First-principles data

PbNiSe2O6 (Cmc21); r²SCAN+U; vibrational entropy S_vib at T = 50 K 29 J/(mol K); vibrational entropy S_vib at T = 100 K 81 J/(mol K); vibrational entropy S_vib at T = 200 K 174 J/(mol K); vibrational entropy S_vib at T = 298 K 246 J/(mol K); vibrational entropy S_vib at T = 600 K 397 J/(mol K); vibrational entropy S_vib at T = 1000 K 518 J/(mol K)
Cu3AsSeS3 (Cm); DFT (r2SCAN); vibrational entropy S_vib at T = 50 K 32.0 J/(mol K); vibrational entropy S_vib at T = 100 K 92.0 J/(mol K); vibrational entropy S_vib at T = 200 K 193.6 J/(mol K); vibrational entropy S_vib at T = 298 K 264.8 J/(mol K); vibrational entropy S_vib at T = 600 K 398.4 J/(mol K); vibrational entropy S_vib at T = 1000 K 499.2 J/(mol K)